DFT results

r²SCAN gives V15Au (space group #47) an energy above the convex hull of 14 meV atom⁻¹, a cohesion energy of 4.62 eV per atom, a density of states at the Fermi level of 1.08 per eV per atom, a Sommerfeld constant without mass enhancement of 40.6 mJ/(mol K²), a ρ of 7.32 g/cm3 and a ΔHf (incl. SOC) of -0.034 eV per atom. r²SCAN, harmonic gives delta-Ni2Si an upper edge divided by lower edge of the lowest-frequency gap in the r2SCAN phonon spectrum (set to 1 without a gap) of 1.19, a vibrational zero-point energy at the r²SCAN level of 44.8 meV atom⁻¹, a vib. entropy (298 K, r2SCAN) of 75.6 J/(mol K) and a harmonic vibrational heat capacity per unit volume at 298 K calculated with r2SCAN of 3.43 MJ/(m³·K). r²SCAN gives Ta2VTe4 (space group C2/m) an energy above the convex hull of 34 meV atom⁻¹, a cohesion energy of 4.69 eV per atom, a density of states at the Fermi level of 0.52 per eV per atom, a Sommerfeld constant without mass enhancement of 8.61 mJ/(mol K²), a ρ of 9.03 g/cm3 and a ΔHf (incl. SOC) of -0.440 eV per atom. PBEsol+DMFT predicts that Nb6PtAu (space group #200) has an electronic specific heat coefficient of 30.928 mJ/(mol K²). r²SCAN gives amorphous W-Ir (37 at.% Ir, balance W) (remark: a learned potential made the glass; some cells are partly ordered) a vibrational entropy at room temperature of 4.63 k_B per atom and a vibrational zero-point energy of 25.1 meV atom⁻¹. PBEsol+DMFT gives fcc Fe (-1.5% uniaxial strain along [110], other dimensions held) an electronic specific heat coefficient of 19.40 mJ/(mol K²). Experimentally, unstrained Fe (Im-3m) has a Sommerfeld coefficient of 4.98 mJ/(mol K²) (low temperature, low-temperature heat capacity). r²SCAN predicts that Cu3Au2 (space group #71) has an energy above the convex hull of 39 meV atom⁻¹, a cohesion energy of 3.72 eV per atom, a density of states at the Fermi level of 0.27 per eV per atom, a Sommerfeld constant without mass enhancement of 3.20 mJ/(mol K²), a ρ of 13.81 g/cm3 and a ΔHf (incl. SOC) of -0.017 eV per atom. r²SCAN gives Ag2AuAl (space group #139) an energy above the convex hull of 70 meV atom⁻¹, a cohesion energy of 3.33 eV per atom, a density of states at the Fermi level of 0.25 per eV per atom, a Sommerfeld constant without mass enhancement of 2.40 mJ/(mol K²), a ρ of 10.98 g/cm3 and a ΔHf (incl. SOC) of -0.151 eV per atom. PBEsol+DMFT predicts that the ZrNbSb (001) surface (space group #139) (7.4 Å film) has an electronic specific heat coefficient of 4.713 mJ/(mol K²). PBEsol+DMFT gives Ti4CoPd (space group P4/mmm) an electronic specific heat coefficient of 19.098 mJ/(mol K²). r²SCAN gives Ba2Pt6SnP (space group #12) an energy above the convex hull of 47 meV atom⁻¹, a cohesion energy of 5.27 eV per atom, a density of states at the Fermi level of 0.32 per eV per atom, a Sommerfeld constant without mass enhancement of 7.5 mJ/(mol K²), a ρ of 11.92 g/cm3 and a ΔHf (incl. SOC) of -0.742 eV per atom. PBEsol+DMFT predicts that AlRuAs (space group P4/nmm) has an electronic specific heat coefficient of 1.830 mJ/(mol K²). PBEsol+DMFT gives ZrNi4Sb (space group #216) (-1.2% biaxial strain in the (001) plane) an electronic specific heat coefficient of 42.180 mJ/(mol K²). a learned potential, quasi-harmonic to first order, at constant pressure, without any electrons' part, on a structure that the potential relaxed and DFT didn't predicts that YS (space group Fm-3m) has a Cp at room temperature (MLIP) of 46.2 J/(mol K). r²SCAN gives EuBiVO5 (space group #2) an energy above the convex hull of 0.0 meV atom⁻¹, a cohesion energy of 5.44 eV per atom, a density of states at the Fermi level of 0.42 per eV per atom, a Sommerfeld constant without mass enhancement of 7.84 mJ/(mol K²), a ρ of 6.62 g/cm3 and a ΔHf (incl. SOC) of -2.471 eV per atom. r²SCAN predicts that TmPO4 (space group #141) has a constant-volume heat capacity (Cv, 50 K) of 13.2 J/(mol K), a constant-volume heat capacity (Cv, 100 K) of 39.6 J/(mol K), a constant-volume heat capacity (Cv, 200 K) of 76.2 J/(mol K), a constant-volume heat capacity (Cv, 298 K) of 98.4 J/(mol K), a constant-volume heat capacity (Cv, 600 K) of 129.6 J/(mol K) and a constant-volume heat capacity (Cv, 1000 K) of 141.6 J/(mol K). r²SCAN predicts that SrGaAl (space group P4/nmm) has an energy above the convex hull of 0.0 meV atom⁻¹, a cohesion energy of 3.20 eV per atom, a density of states at the Fermi level of 0.19 per eV per atom, a Sommerfeld constant without mass enhancement of 1.35 mJ/(mol K²) and a ρ of 4.11 g/cm3. PBEsol+DMFT predicts that SnTiSe2Te2 (space group #10) has an electronic specific heat coefficient of 4.482 mJ/(mol K²). r²SCAN predicts that ScMg4Zn5 (space group P4/mmm) has an energy above the convex hull of 61 meV atom⁻¹, a cohesion energy of 1.97 eV per atom, a density of states at the Fermi level of 0.36 per eV per atom, a Sommerfeld constant without mass enhancement of 8.6 mJ/(mol K²) and a ρ of 4.44 g/cm3. r²SCAN gives Mg8Pt2Ag (space group #12) an energy above the convex hull of 89 meV atom⁻¹, a cohesion energy of 2.94 eV per atom, a density of states at the Fermi level of 0.33 per eV per atom, a Sommerfeld constant without mass enhancement of 8.6 mJ/(mol K²), a ρ of 5.15 g/cm3 and a ΔHf (incl. SOC) of -0.391 eV per atom. r²SCAN gives Fe2Ir (space group #63) an energy above the convex hull of 20 meV atom⁻¹, a cohesion energy of 5.64 eV per atom, a density of states at the Fermi level of 0.41 per eV per atom, a Sommerfeld constant without mass enhancement of 2.85 mJ/(mol K²), a ρ of 12.9 g/cm3 and a ΔHf (incl. SOC) of -0.153 eV per atom. r²SCAN+rVV10 predicts that KAg2Sb2 (space group #12) has an energy above the convex hull of 0.0 meV atom⁻¹, a cohesion energy of 2.81 eV per atom, a density of states at the Fermi level of 0.29 per eV per atom, a Sommerfeld constant without mass enhancement of 3.40 mJ/(mol K²), a ρ of 6.29 g/cm3 and a ΔHf (incl. SOC) of -0.239 eV per atom. PBEsol+DMFT gives Co4ZnGa3 (space group P4/mmm) an electronic specific heat coefficient of 9.760 mJ/(mol K²). r²SCAN predicts that MgPdAl3 (space group #62) has an energy above the convex hull of 61 meV atom⁻¹, a cohesion energy of 3.70 eV per atom, a density of states at the Fermi level of 0.27 per eV per atom, a Sommerfeld constant without mass enhancement of 3.20 mJ/(mol K²) and a ρ of 4.00 g/cm3. r²SCAN predicts that TlMnTeO6 (space group #149) has an energy above the convex hull of 34 meV atom⁻¹, a cohesion energy of 4.04 eV per atom, a density of states at the Fermi level of 0.22 per eV per atom, a Sommerfeld constant without mass enhancement of 4.59 mJ/(mol K²), a ρ of 6.86 g/cm3 and a ΔHf (incl. SOC) of -1.282 eV per atom. PBEsol+DMFT gives Cr4Ru8Be3Sn (space group #221) an electronic specific heat coefficient of 63.18 mJ/(mol K²). r²SCAN gives SrCa2Ag6 (space group #191) an energy above the convex hull of 35 meV atom⁻¹, a cohesion energy of 2.82 eV per atom, a density of states at the Fermi level of 0.35 per eV per atom, a Sommerfeld constant without mass enhancement of 7.38 mJ/(mol K²) and a ρ of 6.16 g/cm3. r²SCAN+rVV10 predicts that Ba6As2ON (space group #14) has an energy above the convex hull of 44 meV atom⁻¹, a cohesion energy of 4.12 eV per atom, a density of states at the Fermi level of 0.42 per eV per atom, a Sommerfeld constant without mass enhancement of 9.9 mJ/(mol K²) and a ρ of 5.53 g/cm3. r²SCAN predicts that MgPd2Sn (space group Fm-3m) has an energy above the convex hull of 0.0 meV atom⁻¹, a cohesion energy of 3.96 eV per atom, a density of states at the Fermi level of 0.33 per eV per atom, a Sommerfeld constant without mass enhancement of 3.16 mJ/(mol K²), a ρ of 8.85 g/cm3 and a ΔHf (incl. SOC) of -0.660 eV per atom. r²SCAN predicts that Sc2PSe (space group #166) has an energy above the convex hull of 12 meV atom⁻¹, a cohesion energy of 5.34 eV per atom, a density of states at the Fermi level of 0.39 per eV per atom, a Sommerfeld constant without mass enhancement of 3.72 mJ/(mol K²) and a ρ of 4.23 g/cm3. PBEsol+DMFT predicts that RbMoTeO6 (space group #149) (+1% uniaxial strain along [0001], other dimensions held) has an electronic specific heat coefficient of 7.596 mJ/(mol K²). r²SCAN predicts that SrCaAu (space group #107) has an energy above the convex hull of 67 meV atom⁻¹, a cohesion energy of 2.99 eV per atom, a density of states at the Fermi level of 0.73 per eV per atom, a Sommerfeld constant without mass enhancement of 5.19 mJ/(mol K²), a ρ of 5.53 g/cm3 and a ΔHf (incl. SOC) of -0.561 eV per atom.